First-principles data

compound	space group	functional	average Bader volume per Th atom [Å³]	average Bader volume per Cr atom [Å³]	average Bader volume per Al atom [Å³]
ThCr4Al8	I4/mmm	r2SCAN	23.4	16.4	15.7